Calculated properties

formula	symmetry	functional	cell volume (hexagonal axes) [Å³]	number of formula units Z
MgHgS2	R3m	MACE-MPA-0 (machine-learned potential)	301.8	3